Simulation summary

| Compound | Space group | System | Method | Remark | Result |
|---|---|---|---|---|---|
| TiVWCo9 | R3m, No. 160 | - | r2SCAN | - | DOS within ~0.4 eV of EF 0.899 states/eV per atom |
| Ti2TaNbC4 (110) | P4mm, No. 99 | film 8.8 angstroms in thickness | r2SCAN | - | DOS within ~0.2 eV of EF 0.201 states/eV per atom |
| Li6V5O12 | P1 | - | r2SCAN+U | - | energy above the hull (EAH) 48 meV atom⁻¹; ρ_calc 3.94 g/cm^3 |
| barylite-1O (BaBe2Si2O7) | - | Li-for-Be substitution (Li_{Be}), in the growth limit that most favours this defect | r2SCAN with HSE06 band edges | - | defect formation energy ΔHD,q (q = +1, EF = EV) 1.63 eV; defect formation energy ΔHD,q (q = 0, EF = EV) 1.74 eV; defect formation energy ΔHD,q (q = -1, EF = EV) 3.58 eV |
| TaTi3C2Ge2 | Pmm2, No. 25 | +1.6% [001] uniaxial strain | WC | doubtful: the average over energy may be far from the value at the Fermi level itself, and can even change the other way | DOS within ~0.2 eV of EF 0.589 states/eV per atom |
| amorphous GeO2 | - | Ni-for-Ge substitution (Ni_{Ge}), average over sites | HSE06 | this method missed its lab check; a learned potential made the glass; often inside a band | vertical level position in the gap measured from EV, charge change 0 to +1 -0.21 eV; EC − Et, vertical transition 0 → +1 5.48 eV; vertical level position in the gap measured from EV, charge change -1 to -2 5.72 eV; EC − Et, vertical transition -1 → -2 -0.50 eV |
| Sr3Pd6As4P2 | Immm, No. 71 | - | r2SCAN | - | cell volume per atom 19 Å3/atom |
| VSn2/germanium (110) contact | - | - | r2SCAN | - | interfacial energy σ 0.81 J m-2 |